Simulation summary

rVV10 run on As2SeOBr2 (space group Pm) finished: volume of the unit cell = 148.3 Å³, number of atoms in the cell = 6
r2SCAN+SOC run on V2AuC (space group R-3m) finished: volume of the unit cell (hexagonal axes, 12 atoms) = 148.3 Å³
MACE-MPA-0 (machine-learned potential) run on bismuth tantalate (space group #8) finished: volume of the unit cell (Z = 2) = 190.1 Å³
DFT (PBEsol) run on Ti2V2CN3 (space group Cmmm) finished: volume of the unit cell (16 atoms) = 144.8 Å³
DFT (PBEsol) run on In2VO5 (space group #63) finished: volume of the unit cell = 418.4 Å³, number of atoms in the cell = 32
r2SCAN+rVV10 run on K2Sb3Te6 (space group C2/m) finished: volume of the unit cell = 810.9 Å³, number of formula units Z = 2, volume per atom = 36.86 Å³
LAK run on orthorhombic LuFeO3 finished: volume of the unit cell (Z = 4) = 224.2 Å³
r2SCAN meta-GGA run on Al2SbBi (space group R3m) finished: volume of the unit cell (hexagonal axes, Z = 3) = 368.9 Å³
rigid-ion Morse (force field) run on GeTi3O8 (space group P2/m) finished: volume of the unit cell (Z = 1) = 122.3 Å³
r2SCAN meta-GGA run on TaNbPt10 (space group #12) finished: volume of the unit cell = 373.3 Å³, number of formula units Z = 2
SevenNet-l3i5 (machine-learned potential) run on Ta4C2PS (space group #187) finished: volume of the unit cell (Z = 1) = 110.3 Å³
r2SCAN meta-GGA run on YLu3O6 (space group #8) finished: volume of the unit cell = 257.8 Å³, number of formula units Z = 2
MACE-MPA-0 (machine-learned potential) run on Heusler TiCo2Sn (space group Fm-3m) finished: volume of the unit cell (Z = 4) = 222.1 Å³
MACE-MPA-0 (machine-learned potential) run on InAl3O6 (space group #8) finished: volume of the unit cell = 217.6 Å³, number of formula units Z = 2
PET-OMat-S (machine-learned potential) run on Ir3Ni2 (space group #166) finished: volume of the unit cell (hexagonal axes) = 198.5 Å³, number of atoms in the cell = 15, volume per atom = 13.24 Å³
DFT-LDA run on AgCu5Sn2 (space group #6) finished: volume of the unit cell (Z = 1) = 113.3 Å³, volume per atom = 14.16 Å³